Simulation summary

compound & method & remark & hole barrier [eV] \\
\hline
amorphous La0.8Hf0.2O0.97N0.42 on 4H-SiC & r2SCAN with hybrid band edges & a learned potential made the glass & 0.441 \\